Calculated properties

Ta$_{2}$RhC [#166]
functional: DFT-r2SCAN
CIELAB lightness L*: 79
CIE 1976 a* coordinate: -3
CIELAB yellow-blue coordinate b*: 8
C*: 9

Ba$_{2}$HfAs$_{3}$ [#63]
functional: r2SCAN+rVV10
elastic modulus c$_{11}$: 77.7 GPa
elastic modulus c$_{12}$: 31.7 GPa
elastic modulus c$_{13}$: 28.3 GPa
elastic modulus c$_{22}$: 100 GPa
elastic modulus c$_{23}$: 32.0 GPa
elastic modulus c$_{33}$: 64.9 GPa

double perovskite Sr$_{2}$DyNbO$_{6}$, Eu$_{\mathrm{Dy}}$ defect, in the growth that favours it most
functional: r2SCAN with HSE06 band edges
E$_{form}$ (E$_{F}$ at midgap): -0.05 eV

sillimanite (Al$_{2}$SiO$_{5}$) [#62], Al$_{\mathrm{Si}}$ defect
functional: r2SCAN with HSE06 band edges
N$_{unpaired}$ (q = 0): 1
N$_{unpaired}$ (q = -1): 0.00

Sc$_{4}$AgCu$_{2}$Ga [#166], Pd$_{\mathrm{Ag}}$ defect, 1 in 4
functional: optB86b-vdW
near-Fermi-level density of states (DOS, window half-width ≈ 0.4 eV): 0.836 states/eV per atom

Hf2V3Fe [R-3m]
functional: DFT-r2SCAN
near-Fermi-level density of states (DOS, window half-width ≈ 0.4 eV): 1.008 states/eV per atom

MoO(P$_{2}$O$_{7}$) [#12]
functional: r2SCAN+rVV10
bulk modulus B: 64 GPa

RuO(OH) [Pmn21]
functional: DFT-r2SCAN
bulk modulus B: 193 GPa

Zr$_{4}$Co$_{2}$Cd$_{2}$In$_{3}$ [#10]
functional: DFT-r2SCAN
maximum local magnetic moment: 0.97 μ_B
saturation magnetization: 0.00 T
magnitude of the spin polarization at the Fermi level: 0.00 %
lowest energy among non-FM spin configurations, referenced to FM: -16 meV per magnetic atom

SrPb$_{2}$NpO$_{8}$ [#65]
functional: DFT-r2SCAN
energy above the convex hull: 110 meV per atom
atomization energy per atom: 4.89 eV per atom
mass density: 7.85 g/cc
ΔH$_{f}$ (incl. SOC): -1.989 eV per atom

Tb$_{4}$Ir$_{7}$Ge$_{6}$ [#229]
functional: DFT-r2SCAN
unscreened Drude plasma frequency ħω_p: 2.47 eV
lowest plasmon frequency: 17.37 eV
opaque-surface solar absorptance α$_{sol}$: 53 %
VLT (10 nm film): 16 %
absorptive part ε$_{2}$ of the interband dielectric function averaged from 800 to 2500 nm: 13

ordered Mg$_{0.5}$Zn$_{0.5}$Te [#122]
functional: r2SCAN+rVV10
rms atomic displacement of magnesium per Cartesian direction at 298 K: 0.133 Å
rms atomic displacement of zinc per Cartesian direction at 298 K: 0.132 Å
rms atomic displacement of tellurium per Cartesian direction at 298 K: 0.117 Å

Ag$_{2}$BiF$_{5}$ [#62]
functional: r2SCAN with spin–orbit coupling
valence-band spin splitting: 0.00 meV
valence-band spin-splitting coefficient α: 0.00 eV Å
magnitude of the conduction-band spin splitting: 0.00 meV
linear spin-splitting coefficient of the conduction band: 0.00 eV Å

CsAu(SeO4)2 [C2/m]
functional: DFT-r2SCAN
calculated minimum direct band gap with spin-orbit coupling: 1.94 eV

Zr$_{6}$BSb$_{2}$ [#189]
functional: DFT-r2SCAN
volume per atom: 20.6 Å3/atom

C$_{13}$H$_{17}$BrO$_{5}$S [#4]
functional: r2SCAN+rVV10 shifted to the HSE06 gap
direct optical absorption onset E$_{onset}$ at 1 μm⁻¹: 5.26 eV
calculated absorption edge offset above E$_{g}$: 0.14 eV
direct optical absorption onset E$_{onset}$ at 10 μm⁻¹: 5.31 eV
direct absorption coefficient at 589 nm: 0.00 per μm
ideal solar cell efficiency η (thickness L = 0.5 μm, direct absorption): 0.0 %